Simulation summary

1. perovskite dysprosium chromite: r²SCAN+U total magnetic moment without the 4f contribution 0.00 μB per formula unit